{"compound": "AlMoO3", "space_group": "No. 14", "method": "r2SCAN+U", "computed band gap [eV]": 4.0}
{"compound": "AlBN2", "space_group": "No. 160", "system": "at 6 GPa", "method": "DFT (r2SCAN)", "remark": "without LO-TO splitting", "ω_max(Γ) [cm-1]": 1045}
{"compound": "Br8CdKPu2", "space_group": "No. 10", "method": "r2SCAN+rVV10", "atomic volume [Å³ per atom]": 34}
{"compound": "C16H6O10Ti2", "space_group": "No. 98", "method": "r2SCAN+rVV10", "electron occupation of the 2p subshell per oxygen atom": 4.7, "DOS-weighted average of E − E_VBM over occupied O 2p states [eV]": -3.23}
{"compound": "Mg2N3Ta", "space_group": "No. 36", "method": "DFT (r2SCAN)", "cohesive energy including spin-orbit coupling [eV per atom]": 5.49}
{"compound": "Ti2GaSb3", "space_group": "P-4m2", "method": "DFT (r2SCAN)", "enthalpy of formation [eV per atom]": -0.4}
{"compound": "LuO4W", "space_group": "No. 88", "method": "r2SCAN+U", "electron occupation of the 5d subshell per lutetium atom": 1.1, "DOS-weighted average of E − E_VBM over occupied Lu 5d states [eV]": -5.80, "electron occupation of the 4f subshell per lutetium atom": 14, "DOS-weighted average of E − E_VBM over occupied Lu 4f states [eV]": -4.12, "electron occupation of the 5d subshell per tungsten atom": 3.3, "DOS-weighted average of E − E_VBM over occupied W 5d states [eV]": -5.75}
{"compound": "MgNa2PuS4", "space_group": "No. 10", "method": "DFT (r2SCAN)", "net magnetization [μB/atom]": 0.0}
{"compound": "Cr3O24P6V", "space_group": "No. 1", "method": "r2SCAN+U", "atomic volume [Å³ per atom]": 12}
{"compound": "CsCl-type InLa", "space_group": "No. 221", "method": "DFT (r2SCAN)", "atomic volume [Å³ per atom]": 31}
{"compound": "MoPdPt14", "space_group": "No. 123", "method": "DFT (r2SCAN)", "g(E_F) [per eV per atom]": 1.34}
{"compound": "Al3Ru4Ta", "space_group": "No. 229", "system": "compare: mixture", "method": "RPBE", "E_g (RPBE) [eV]": 0.00}
{"compound": "BFSe", "space_group": "No. 156", "method": "r2SCAN+rVV10", "elastic modulus c11 [GPa]": 171, "elastic modulus c12 [GPa]": 25.6, "elastic modulus c13 [GPa]": 3.7, "elastic modulus c33 [GPa]": 30.4, "elastic modulus c44 [GPa]": 7.9, "elastic modulus c14 [GPa]": 1.7}
{"compound": "Ag2AlBO4", "space_group": "I-4", "system": "(123) surface, ending in O (out of AgO) over O, BO, Al and Ag, from the bulk band edges", "method": "hybrid DFT (HSE06)", "E_vac − E_VBM [eV]": 7.4}
{"compound": "Ag2C2CdO6", "space_group": "No. 148", "method": "DFT (r2SCAN)", "electron occupation of the 4d subshell per silver atom": 9.9, "DOS-weighted average of E − E_VBM over occupied Ag 4d states [eV]": -1.65, "electron occupation of the 4d subshell per cadmium atom": 10, "DOS-weighted average of E − E_VBM over occupied Cd 4d states [eV]": -6.91, "electron occupation of the 2p subshell per carbon atom": 1.4, "DOS-weighted average of E − E_VBM over occupied C 2p states [eV]": -6.79}
{"compound": "In3MgSc2", "space_group": "No. 10", "method": "r2SCAN+D3(BJ)-ATM", "atomic volume [Å³ per atom]": 22}